compound & symmetry & theory & average distance d$_{avg}$ from S to the 3 nearest atoms [angstrom] \\
\hline
MgAgS$_{2}$O$_{6}$ & #12 & r2SCAN & 1.498 \\